First-principles data

Within DFT-r2SCAN, rhombohedral PdMnS$_2$ in R-3m, rhombohedral is found to have a calculated electronic band gap of 0.00 eV. Na2PbVBr6 in R3 was studied in r2SCAN+U+rVV10, where its calculated electronic band gap equals 2.59 eV. Within PBEsol+SOC, EuSn2 in P-3m1 is found to have a calculated electronic band gap of 0.00 eV. Within WC, Fr2MoAgCl6 in Fm-3m (on the lattice of Fr2MoAgBr6) is found to have a calculated electronic band gap of 0.38 eV. Na3Pa2ZrTe6 in C2/m was studied in DFT-HSE06, where its calculated electronic band gap equals 0.23 eV. Within r2SCAN+rVV10, PbZrCaSrO6 in R3 is found to have a calculated electronic band gap of 3.03 eV. Within DFT-HSE06, orthorhombic TiRb$_2$O$_3$ in Cmce, orthorhombic is found to have a calculated electronic band gap of 5.62 eV. Within DFT-HSE06, hexagonal In$_5$PdY$_3$ in P-62m, hexagonal (+1.5% uniaxial strain along [1-100], other dimensions held) is found to have a calculated electronic band gap of 0.00 eV. monoclinic V$_3$F$_{14}$ in P2$_1$/c, monoclinic was studied in r2SCAN+rVV10, where its calculated electronic band gap equals 0.67 eV. cubic Cu$_4$RhMg in F-43m, cubic was studied in DFT-r2SCAN, where its calculated electronic band gap equals 0.00 eV. orthorhombic MgNa$_2$Br$_4$ in Cmmm, orthorhombic was studied in DFT-HSE06, where its calculated electronic band gap equals 5.48 eV. monoclinic Al$_2$NiS$_4$ in C2/m, monoclinic was studied in DFT-HSE06 (remark: not the ground state; doubtful), where its calculated electronic band gap equals 0.00 eV. monoclinic Sn$_3$Co$_2$Y$_3$ in C2/m, monoclinic (-2.25% biaxial strain in the (001) plane) was studied in DFT-r2SCAN, where its calculated electronic band gap equals 0.00 eV. Within r2SCAN+rVV10, tetragonal PtRb$_5$O$_2$Se in P4/mmm, tetragonal is found to have a calculated electronic band gap of 0.29 eV. Within DFT-HSE06, tetragonal V$_2$GdLaO$_8$ in I-4m2, tetragonal is found to have a calculated electronic band gap of 4.51 eV. Within LDA (VWN), Mn2PdIn in F-43m is found to have a calculated electronic band gap of 0.00 eV. monoclinic SnTi$_3$O$_8$ in Pm, monoclinic was studied in B3LYP, where its calculated electronic band gap equals 4.35 eV. Within r2SCAN-L, monoclinic SnMgN$_2$O$_8$ in C2/m, monoclinic is found to have a calculated electronic band gap of 2.19 eV. trigonal CdCu$_2$SrSb$_2$ in P-3m1, trigonal was studied in DFT-PBEsol, where its calculated electronic band gap equals 0.00 eV. rhombohedral Ga$_2$In$_2$PSb$_3$ in R-3m, rhombohedral was studied in HSE12s, where its calculated electronic band gap equals 0.00 eV. The (11-20) surface of Rb2NaIrCl6 in P-3m1 (7.0 Å film) was studied in HSEsol, where its calculated electronic band gap equals 3.74 eV. cubic PbMgLi$_2$ in Fm-3m, cubic was studied in DFT-PBEsol, where its calculated electronic band gap equals 0.00 eV. Within DFT-r2SCAN, tetragonal Pt$_2$PuSi$_2$ in P4/nmm, tetragonal (remark: not the ground state) is found to have a calculated electronic band gap of 0.00 eV. The (100) surface of LaNiAgSi2 in P4/nmm (8.3 Å film) was studied in DFT-r2SCAN, where its calculated electronic band gap equals 0.00 eV. Within DFT (LDA), trigonal Zn$_2$Pb$_2$SeTe$_3$ in P3m1, trigonal is found to have a calculated electronic band gap of 0.48 eV. orthorhombic ZnAuTa$_2$ in Cmm2, orthorhombic was studied in DFT-r2SCAN, where its calculated electronic band gap equals 0.00 eV. AgNbS4 in P1 was studied in DFT-HSE06, where its calculated electronic band gap equals 1.97 eV. Within HSEsol, the (0 0 1) surface plane of tetragonal NiIrMo$_2$Ge$_2$ in P-4m2, tetragonal (6.3 Å film) is found to have a calculated electronic band gap of 0.00 eV. tetragonal ThLa$_4$Sb$_5$ in I4/m, tetragonal was studied in DFT-r2SCAN, where its calculated electronic band gap equals 0.00 eV. MgSn2O3 in Pmm2 (on the lattice of MgZn2O3) was studied in DFT-r2SCAN, where its calculated electronic band gap equals 0.00 eV. Within DFT-HSE06, MgZrGa6 in C2/m (C2/m order) is found to have a calculated electronic band gap of 0.00 eV. Within DFT-HSE06, tetragonal VLaSrO$_4$ in I4mm, tetragonal is found to have a calculated electronic band gap of 1.98 eV.